We ran r2SCAN on Tm₄Te₄O₂₆S₄ (#2) (remark: 4f levels left out) and found that its calculated Eg (direct) is 4.29 eV, its calculated band gap with SOC is 4.24 eV and its calculated direct band gap with SOC is 4.25 eV.
We ran HSE06 on BiCdSe2Cl (C2/m) and found that its calculated Eg (direct) is 1.99 eV, its calculated band gap with SOC is 1.62 eV and its calculated direct band gap with SOC is 1.62 eV.